Computed values

Compound & Case & Theory & Remark & Formation energy of the +2 charge state [eV] & Formation energy of the +1 charge state [eV] & Formation energy of the 0 charge state [eV] & Formation energy of the -1 charge state [eV] & Formation energy of the -2 charge state [eV] \\
\hline
a-O$_{66.67}$Zr$_{33.33}$ & C substitutional on O, site-averaged, E$_{F}$ at VBM, referenced to graphite and molecular O$_{2}$ & r²SCAN & the same calculation in HSE06 failed its lab check; a learned potential made the glass & 3.41 & 5.61 & 7.98 & 10.49 & 12.74 \\